Simulation summary

Within r²SCAN + spin-orbit coupling, electrons in TeO2 (space group Ima2) is found to have a S (900 K, doping 1e+18 cm⁻³) of -716 uV/K, a S (900 K, doping 1e+19 cm⁻³) of -518 uV/K, a S (900 K, doping 1e+20 cm⁻³) of -322 uV/K and a S (900 K, doping 1e+21 cm⁻³) of -143 uV/K. Within hybrid DFT (HSE06), Tl3Fe2Cl9 (space group P-3m1) is found to have a highest Fe on-site moment magnitude within atom-centered spheres of 4.01 Bohr magnetons and a highest Cl on-site moment magnitude within atom-centered spheres of 0.14 Bohr magnetons. Ca$_{2}$Ir$_{2}$InGa$_{3}$ (space group Cm) was studied in DFT (r2SCAN) (remark: metallic, and in good metals electrons carry most of the heat), where its bulk-to-shear modulus ratio equals 2.33, its P-wave velocity V$_{P}$ equals 3.59 km s⁻¹, its transverse speed of sound equals 1.88 km s⁻¹, its v$_{m}$ equals 2.10 km s⁻¹, its Debye temperature θ$_{D}$ equals 230 K and its minimum phonon thermal conductivity equals 0.55 W/mK. Within DFT (r2SCAN), NbB in contact with 6H-SiC (0001) is found to have a γ$_{int}$ of 2.90 J/m^2. RbGdTe4 (space group P4/nbm) (at 300 K) was studied in r²SCAN+rVV10, where its median velocity of phonons carrying heat along the best-conducting direction equals 1.5 km s⁻¹ and its median relaxation time τ of the heat carriers in the direction of maximum thermal conductivity equals 9.8 ps. Ru$_{2}$Rh$_{3}$Pt$_{3}$ (space group Immm) was studied in DFT (r2SCAN), where its closest Ru–Rh contact distance equals 2.66 Å, its closest Ru–Pt contact distance equals 2.68 Å and its closest Rh–Pt contact distance equals 2.71 Å. Within DFT (r2SCAN), the (101) surface of EuPd2Si2 (space group I4/mmm) (ending in half a plane of Eu over Pd) is found to have a local moment on the europium atoms nearest the surface of 6.88 Bohr magnetons. MnGe$_{2}$F$_{6}$ (space group P2$_{1}$/c) was studied in r²SCAN+U, where its single-crystal elastic constant C46 equals 0.5 GPa. Within DFT (r2SCAN), La3Ni2In7 (space group Cmmm) is found to have an unscreened Drude plasma energy of 3.36 eV, a smallest eigenvalue of the unscreened plasma frequency tensor of 1.94 eV, a lowest plasmon energy of 11.83 eV, a plasmonic quality factor −ε$_{1}$/ε$_{2}$ at 633 nm of 0.08, a solar energy absorption of an opaque layer of 41 % and a daylight transmission at 10 nm thickness of 27 %. Within DFT (r2SCAN), full-Heusler Co$_{2}$MnAl is found to have a most intense Raman peak of 247 cm^-1. A neutral vacancy on the tin sublattice ($\mathrm{V_{Sn}}$) (next to 3 In, 4 Ni and 2 Rh) in RhNi$_{5}$In$_{3}$Sn$_{3}$ (space group Pmm2) (24-atom cell) was studied in r²SCAN+rVV10, where its N(E) within ~0.4 eV of E$_{F}$ equals 0.502 states/eV per atom. SnSiS$_{4}$ (space group I$\bar{4}$) was studied in PET-OMat-S (machine-learned potential), where its wavenumber of the lowest-lying optical phonon at the Brillouin zone centre (negative if imaginary) equals 83.63 cm^-1, its κ$_{l}$,avg (300 K) equals 4.483 W/mK, its basal-plane (⊥ c) lattice thermal conductivity at T = 300 K equals 4.397 W/mK, its phonon thermal conductivity along the c-axis at 300 K equals 4.655 W/mK and its mean phonon thermal conductivity κ$_{ph}$ at 300 K, excluding phonon-isotope scattering equals 4.553 W/mK.